Simulation summary

compound	symmetry	method	result
Ca1 Ir1 Sn2	Cmcm	r²SCAN	highest phonon frequency 212 cm-1; mean phonon frequency 132 cm-1; Debye temperature of the mean phonon frequency 253 K; widest phonon gap 0 cm-1; zero point energy 24.5 meV/atom; isochoric specific heat at 298 K 0.205 J/(g K)
Cl6 Na3 Rh1	P$\bar{3}$1c	r²SCAN	highest phonon frequency 325 cm-1; highest longitudinal phonon frequency at gamma 325 cm-1; mean phonon frequency 172 cm-1; Debye temperature of the mean phonon frequency 330 K; widest phonon gap 54 cm-1; zero point energy 32.0 meV/atom
Co5 O8 Rh1	R$\bar{3}$m	r2SCAN+U	highest phonon frequency 698 cm-1; highest longitudinal phonon frequency at gamma 688 cm-1; mean phonon frequency 423 cm-1; Debye temperature of the mean phonon frequency 811 K; widest phonon gap 0 cm-1; zero point energy 78.6 meV/atom